First-principles data

| formula | symmetry | theory | lowest zone-center optical phonon frequency [cm⁻¹] |
|---|---|---|---|
| BaCu2O10PtSr2Y2 | Cm, #8 | r2SCAN+U | 59 |